When Be2F5Rb in C2 is calculated with r²SCAN, the volume of the conventional unit cell is 238.1 Å³ and the number of atoms in the cell is 16.
When Ba6Hf4Nb4O19 in I4/mmm is calculated with r²SCAN, the volume of the conventional unit cell is 960.3 Å³ and the number of formula units Z is 2.
We ran r²SCAN on BiCmO2Cl2 in P4mm and found that its volume of the conventional unit cell is 110.3 Å³, its number of atoms in the cell is 6 and its volume per atom is 18.39 Å³.
We ran HSE on Ba2GeZn2 in C2/c and found that its volume of the conventional unit cell is 593.0 Å³ and its number of formula units Z is 4.
We ran GGA-PBE on ordered Ge0.75Sn0.25 in P-4m2 and found that its volume of the conventional unit cell (4 atoms) is 107.5 Å³.
When NiRu7Si6V2 in Fmm2 is calculated with GGA-PBEsol, the volume of the conventional unit cell (64 atoms) is 790.9 Å³.
We ran r²SCAN on CaNiGeH in P4/nmm and found that its volume of the conventional unit cell (8 atoms) is 122.5 Å³ and its volume per atom is 15.31 Å³.
When B2InNSb2 in Cm is calculated with GGA-PBEsol, the volume of the conventional unit cell is 215.6 Å³, the number of formula units Z is 2 and the volume per atom is 17.97 Å³.
When ordered Sr0.5Ca0.5AuF4 in I422 is calculated with r²SCAN, the volume of the conventional unit cell is 360.1 Å³ and the number of atoms in the cell is 24.
When CuNi2Si2 in C2/c is calculated with r²SCAN, the volume of the conventional unit cell is 476.4 Å³ and the number of formula units Z is 8.
We ran r²SCAN on Y4TiN4 in I4/m and found that its volume of the conventional unit cell (Z = 2) is 273.8 Å³ and its volume per atom is 15.21 Å³.
We ran r²SCAN on CdCl6Rb2Sn in R-3 and found that its volume of the conventional unit cell (hexagonal axes, Z = 3) is 912.8 Å³.
When CdO6Sr2U in P21/c is calculated with r²SCAN, the volume of the conventional unit cell (20 atoms) is 300.2 Å³.
When CuPt2Ti in Pmmn is calculated with r²SCAN, the volume of the conventional unit cell is 114.2 Å³ and the number of atoms in the cell is 8.
When F6SrTe in Fm-3m is calculated with HSE, the volume of the conventional unit cell is 725.7 Å³ and the number of atoms in the cell is 32.
When CsHgScF6 in P312 is calculated with GGA-PBEsol, the volume of the conventional unit cell is 186.5 Å³, the number of formula units Z is 1 and the volume per atom is 20.72 Å³.
We ran WC on BaGa2B2O7 in R32 and found that its volume of the conventional unit cell (hexagonal axes) is 577.0 Å³ and its number of atoms in the cell is 36.
When As4Mn3NiSr2 in C2/m is calculated with r²SCAN, the volume of the conventional unit cell (Z = 4) is 879.6 Å³.
When Sr3FeO in Pm-3m is calculated with DFT-LDA, the volume of the conventional unit cell (Z = 1) is 122.1 Å³ and the volume per atom is 24.43 Å³.
We ran PET-OMat-S (machine-learned potential) on Li2NbO6Ta in R3 and found that its volume of the conventional unit cell (hexagonal axes) is 347.3 Å³ and its number of formula units Z is 3.
When Hf3Zr2Rh3 in Immm is calculated with r²SCAN, the volume of the conventional unit cell (Z = 2) is 293.9 Å³.
When body-centered cubic K is calculated with GGA-PBEsol, the volume of the conventional unit cell (2 atoms) is 140.4 Å³.
We ran r²SCAN+rVV10 on F6Hg3O2Sb in R-3m and found that its volume of the conventional unit cell (hexagonal axes) is 569.9 Å³ and its number of atoms in the cell is 36.
When HfAuCu4 in F-43m is calculated with HSE, the volume of the conventional unit cell (24 atoms) is 334.3 Å³.